Within PBEsol, monoclinic Pb$_3$C$_2$Ge (space group Cm) is found to have a unit cell volume of 530.8 Å³ and a number of atoms in the cell of 24.
Hf3TiRh4As4 (space group P-43m) was studied in HSE06, where its unit cell volume equals 214.1 Å³, its number of atoms in the cell equals 12 and its volume per atom equals 17.84 Å³.
Within r2SCAN+rVV10, tetragonal BaIn$_2$As (space group P4mm) is found to have a unit cell volume of 120.3 Å³ and a number of formula units Z of 1.
monoclinic Ba$_2$Ir$_3$O$_{10}$ (space group C2/m) was studied in r2SCAN, where its unit cell volume (Z = 4) equals 781.8 Å³.
rhombohedral FeMn (space group R$\bar{3}$m) was studied in MEAM (force field) (remark: not the ground state), where its unit cell volume (hexagonal axes, 6 atoms) equals 72.55 Å³.
Within PBE, cubic ScHfRhPt (space group F$\bar{4}$3m) is found to have a unit cell volume (16 atoms) of 284.5 Å³.
cubic Cs$_2$PdF$_6$ (space group Fm$\bar{3}$m) was studied in PET-MAD-S 1.6 (machine-learned potential), where its unit cell volume equals 729.5 Å³ and its number of atoms in the cell equals 36.
Within r2SCAN, tetragonal PbMg$_{38}$O$_{39}$ (space group I4/m) is found to have a unit cell volume of 1480 Å³, a number of atoms in the cell of 156 and a volume per atom of 9.490 Å³.
Within r2SCAN+U, trigonal Ta$_2$VO$_6$ (space group P$\bar{3}$1m) is found to have a unit cell volume of 106.1 Å³ and a number of formula units Z of 1.
Within r2SCAN, tetragonal TiCr$_2$Mn$_3$ (space group P4/mmm) is found to have a unit cell volume of 85.26 Å³, a number of atoms in the cell of 6 and a volume per atom of 14.21 Å³.
GeSc2Se2Te2 (space group R3m) was studied in PBE+D3(BJ), where its unit cell volume (hexagonal axes, Z = 3) equals 560.0 Å³.
orthorhombic ZrSnO$_4$ (space group Cmmm) was studied in PBE, where its unit cell volume equals 154.8 Å³ and its number of formula units Z equals 2.
Within HSE06, Rh3Sn (space group Fmmm) is found to have a unit cell volume (Z = 4) of 238.7 Å³.
Within PET-OMat-S (machine-learned potential), B2 WMo is found to have a unit cell volume of 31.95 Å³ and a number of formula units Z of 1.
tetragonal VCo$_8$ (space group I4/mmm) was studied in r2SCAN (remark: doubtful), where its unit cell volume (18 atoms) equals 198.7 Å³.
trigonal TiTaNb$_2$C$_2$ (space group P3m1) was studied in r2SCAN+rVV10, where its unit cell volume (6 atoms) equals 82.82 Å³.
rock-salt SnS (space group Fm-3m) was studied in CHGNet 0.3.0 (machine-learned potential), where its unit cell volume (Z = 4) equals 200.4 Å³ and its volume per atom equals 25.06 Å³.
Within PET-OMAD-S+D3(BJ) (machine-learned potential), monoclinic Y$_2$Sc$_3$GaN$_6$ (space group C2/m) is found to have a unit cell volume (24 atoms) of 280.1 Å³.
Within PET-OMat-S (machine-learned potential), cubic Ti$_4$Co$_3$IrP$_4$ (space group P$\bar{4}$3m) is found to have a unit cell volume (Z = 1) of 170.6 Å³.
Within PBEsol, PrIrSi (space group P4/nmm) is found to have a unit cell volume (Z = 2) of 115.4 Å³.
tetragonal ScGaN$_2$ (space group P4/mmm) was studied in PBE, where its unit cell volume equals 43.20 Å³, its number of atoms in the cell equals 4 and its volume per atom equals 10.80 Å³.
orthorhombic MgFeGaO$_4$ (space group Imma) was studied in HSE06, where its unit cell volume (Z = 4) equals 295.7 Å³.
Within SevenNet-l3i5 (machine-learned potential), Ti (space group P6/mmm) is found to have a unit cell volume (3 atoms) of 51.04 Å³ and a volume per atom of 17.01 Å³.
Within SevenNet-0+D3(BJ) (machine-learned potential), trigonal InSiTe$_3$ (space group P$\bar{3}$1m) is found to have a unit cell volume (10 atoms) of 298.4 Å³.